DFT results

r²SCAN gives Co3Zn2 (P41212) a total magnetic moment per atom of 1.00 Bohr magnetons per atom.

r²SCAN predicts that HfTi₂Ni₂Pd₂As₄ (Pm, no. 6) has a C46 of 0.5 GPa.

HSE06 predicts that Ag₂CdGeS₄ (Pna2₁, no. 33) has a theoretical energy gap of 2.01 eV. Experiment gives it a band gap of 2.32 eV (orthorhombic, Pna2_1).

r²SCAN predicts that Zr₂Pd₂GaSb (I4̄2d, no. 122) has a phonon free energy Fph(50 K) of 29 meV per atom, a phonon free energy Fph(100 K) of 25 meV per atom, a phonon free energy Fph(200 K) of 6 meV per atom, a phonon free energy Fph(298 K) of -24 meV per atom, a phonon free energy Fph(600 K) of -160 meV per atom and a phonon free energy Fph(1000 K) of -399 meV per atom.